Calculated properties

- Hf3TiO8 (R-3m): HSE06 hybrid DFT conventional cell volume (hexagonal axes) 367.6 Å³, number of formula units Z 3
- CuAu-ordered CuInTe2 (P-4m2): r2SCAN meta-GGA conventional cell volume 121.4 Å³, number of formula units Z 1, volume per atom 30.35 Å³